First-principles data

1. SiBN glass (atomic ratio Si:B:N = 48:27:25, ρ = 2.576 g/cm³): r2SCAN+rVV10 (remark: a learned potential made the glass) P 1.3 GPa
2. SiCN glass (atomic ratio Si:C:N = 79:10:11, ρ = 2.364 g/cm³): r2SCAN+rVV10 (remark: a learned potential made the glass) P -3.7 GPa
3. Si:H glass (18 at.% H, ρ = 2.229 g/cm³): r2SCAN+rVV10 (remark: a learned potential made the glass) P 2.7 GPa